{"formula": "SbFeO3", "sg": "#6", "xc": "hybrid DFT (HSE06)", "remark": "not the ground state", "conventional cell volume (5 atoms) [Å³]": 67.91, "volume per atom [Å³]": 13.58}
{"formula": "SnGeSi8C10", "sg": "Pm", "xc": "GFN1-xTB (tight binding)", "conventional cell volume [Å³]": 231.1, "number of formula units Z": 1}
{"formula": "Pb8Sn2Se3S3Te4", "sg": "#38", "xc": "DFT (PBEsol)", "conventional cell volume [Å³]": 1174, "number of atoms in the cell": 40}
{"formula": "NbSe (niobium monoselenide)", "sg": "#26", "xc": "r2SCAN+rVV10", "conventional cell volume (12 atoms) [Å³]": 236.4, "volume per atom [Å³]": 19.70}
{"formula": "galena (lead sulphide)", "xc": "SevenNet-l3i5 (machine-learned potential)", "conventional cell volume [Å³]": 217.0, "number of formula units Z": 4, "volume per atom [Å³]": 27.12}
{"formula": "Pt4S3Se2Te3", "sg": "P3m1", "xc": "SCAN+rVV10", "conventional cell volume [Å³]": 261.2, "number of atoms in the cell": 12}
{"formula": "C16H20Te2", "sg": "#2", "xc": "HSE06+D3(BJ)", "conventional cell volume (Z = 1) [Å³]": 382.5, "volume per atom [Å³]": 10.07}
{"formula": "celestine (SrSO4)", "sg": "Pnma", "xc": "hybrid DFT (HSE06)", "conventional cell volume [Å³]": 313.2, "number of atoms in the cell": 24}